crystal & symmetry & lab value & theory & result \\
\hline
RbAuUSeS2 & No. 63 & - & HSE06 & calculated electronic band gap 2.08 eV \\
In2Se & No. 12 & In2Se (phase not stated): density 6.17 g/cm³ & r²SCAN+rVV10 & modulus of rigidity 16.5 GPa; Young's modulus of elasticity 42.9 GPa; transverse contraction ratio 0.30; theoretical density 6.38 g/cc; hydrostatic bulk modulus 35.0 GPa; universal anisotropic index 3.1 \\
La2(SeO4)3 & No. 167 & - & r2SCAN & theoretical density 3.13 g/cc \\
GdNi2P2 & I4/mmm & - & r2SCAN & number of electrons in occupied 5d states per Gd atom 2.4; number of electrons in occupied 4f states per Gd atom 7.1; occupied Gd 4f band center relative to the Fermi level -5.22 eV; number of electrons in occupied 3d states per Ni atom 8.9; occupied Ni 3d band center relative to the Fermi level -2.46 eV; number of electrons in occupied 3p states per P atom 3.7 \\